Task: estimate the vdW-DF2 result for Ir2Ni (P-3m1).
Answer: total spin moment 0.00 μB per formula unit

Q: What does HSE06 give for Heusler FeCo$_{2}$In (Fm$\bar{3}$m, No. 225)?
A: The net magnetic moment is 6.78 μB/formula unit.

Q: What does r2SCAN+rVV10 give for K2PdI2Br4 (I4/mmm)?
A: The total magnetic moment per formula unit is 0.00 μB.

Q: What does r²SCAN give for tetragonal ScMnAu$_{2}$ (P4/mmm, No. 123) (remark: not the ground state)?
A: The magnetic moment is 4.20 μB per formula unit.

Task: estimate the r2SCAN+rVV10 result for tetragonal NaLiFe$_{2}$Te$_{4}$ (I$\bar{4}$2m, No. 121).
Answer: magnetic moment 0.00 μB per formula unit

Task: estimate the r²SCAN result for orthorhombic Mg$_{2}$ReO$_{4}$ (Imm2, No. 44).
Answer: total magnetic moment per formula unit 0.00 μB

Task: estimate the WC result for cubic FeNi (Pm$\bar{3}$m, No. 221).
Answer: net moment per formula unit 3.46 μB

Task: estimate the PBEsol result for U3Os2NiAl3 (P-62m) (remark: another spin order may be lower).
Answer: magnetic moment 4.15 μB per formula unit

Q: What does r2SCANh give for rhombohedral CdGa$_{26}$P$_{26}$S (R3m, No. 160)?
A: The magnetic moment is 0.00 μB per formula unit.

Q: What does r2SCAN+rVV10 give for trigonal In$_{4}$Sb$_{2}$S$_{9}$ (P$\bar{3}$c1, No. 165)?
A: The net moment is 0.00 μB/formula unit.

Task: estimate the BEEF-vdW result for tetragonal Cu$_{2}$SiO$_{4}$ (I4$_{1}$/a, No. 88).
Answer: magnetic moment 0.00 μB/formula unit

Q: What does r²SCAN give for orthorhombic ReSiB (Pnma, No. 62)?
A: The magnetic moment is 0.00 μB/formula unit.

Task: estimate the r²SCAN result for hexagonal Hf$_{3}$Zr$_{3}$RhIn$_{2}$ (P$\bar{6}$2m, No. 189).
Answer: total magnetic moment per formula unit 0.00 μB

Task: estimate the r2SCAN+rVV10 result for orthorhombic LiInTeS (I2$_{1}$2$_{1}$2$_{1}$, No. 24).
Answer: magnetic moment 0.00 μB/formula unit

Q: What does r2SCAN+rVV10 give for tetragonal Li$_{3}$Ir$_{3}$In$_{2}$ (P$\bar{4}$m2, No. 115)?
A: The net moment per formula unit is 0.00 μB.

Q: What does HSEsol give for monoclinic HgTeO$_{4}$ (P2/c, No. 13)?
A: The net magnetic moment is 0.00 μB/formula unit.

Q: What does r²SCAN give for hexagonal NaReN$_{2}$ (P$\bar{6}$m2, No. 187)?
A: The total spin moment per formula unit is 0.00 μB.

Q: What does mBJ give for trigonal Cs$_{2}$NaMnH$_{6}$ (P$\bar{3}$m1, No. 164) (remark: another spin order may be lower)?
A: The net magnetic moment is 2.0 μB/formula unit.

Q: What does LDA give for tetragonal RbLiCoSe$_{2}$ (I$\bar{4}$m2, No. 119) (remark: not the ground state)?
A: The magnetic moment is 2.50 μB per formula unit.

Task: estimate the PBEsol result for tetragonal Y$_{5}$CoAu$_{4}$ (P4/mmm, No. 123) (remark: another spin order may be lower).
Answer: net magnetic moment 0.70 μB/formula unit

Task: estimate the r²SCAN result for Ba2MoO4 (I4/mmm).
Answer: total magnetic moment 0.00 μB per formula unit

Q: What does PBEsol give for trigonal CrCdO$_{6}$I (P312, No. 149) (remark: other calculations of this phase find no net moment)?
A: The magnetic moment is 2.91 μB per formula unit.

Q: What does r²SCAN give for cubic Cd$_{4}$Al$_{6}$O$_{12}$S (I$\bar{4}$3m, No. 217)?
A: The total magnetic moment is 0.00 μB/formula unit.

Q: What does r²SCAN give for tetragonal MnMo$_{3}$Co$_{4}$ (I4/mmm, No. 139) (remark: doubtful; another spin order may be lower)?
A: The total magnetic moment per formula unit is 1.11 μB.